compound & method & volume of the unit cell [Å³] & number of formula units Z \\
\hline
half-Heusler ZrPtSn & r2SCAN meta-GGA & 259.4 & 4 \\